LDA run on triclinic Ba₂Sr₂Ge₂AsSe₇ (P1, triclinic), middle pair (remark: doubtful: it includes the strain energy of another functional's geometry) finished: pair interaction energy E_int (negative values indicate attraction) = -1.013 eV